According to PET-OMat-S (machine-learned potential), B19 TiPt has a cell volume (4 atoms) of 62.68 Å³ and a volume per atom of 15.67 Å³.

According to r2SCAN+rVV10, rhombohedral potassium scandium bromide (K₃ScBr₆) [R3̄, rhombohedral] has a conventional cell volume (hexagonal axes, Z = 3) of 1038 Å³.

At the DFT-PBE level, V3Fe2Cd6Al2 [I-43m] shows a unit cell volume of 915.2 Å³ and a number of formula units Z of 4.

At the DFT-r2SCAN level, CaRhZn11 [C2/m] shows a unit cell volume (26 atoms) of 399.6 Å³.

At the EAM (force field) level, rhombohedral Pt₃Pd₅ intermetallic [R3̄m, rhombohedral] shows a unit cell volume (hexagonal axes) of 351.9 Å³ and a number of formula units Z of 3.

According to DFT-r2SCAN, trigonal Mo₂Zn intermetallic [P3̄m1, trigonal] has a conventional cell volume of 45.30 Å³ and a number of formula units Z of 1.

At the DFT-r2SCAN level, monoclinic Na₂TaSbO₆ [P2₁/c, monoclinic] shows a cell volume of 230.4 Å³, a number of formula units Z of 2 and a volume per atom of 11.52 Å³.

At the DFT-PBEsol level, hexagonal lithium copper niobium oxide (Li₂CuNbO₄) [P6̄m2, hexagonal] shows a unit cell volume (8 atoms) of 90.62 Å³.